First-principles data

Crystal & Symmetry & Method & Energy above the ground-state hull [meV/atom] & Cohesive energy of the solid [eV/atom] & Electronic DOS g(EF) [per eV per atom] & Bare linear specific-heat coefficient γb [mJ/(mol K²)] & Density [g/cc] & SOC-corrected formation energy [eV/atom] \\
\hline
Mo₂WTa₂Si₃ & Ibam, No. 72 & r²SCAN & 25 & 6.61 & 0.43 & 8.00 & 11.48 & -0.466 \\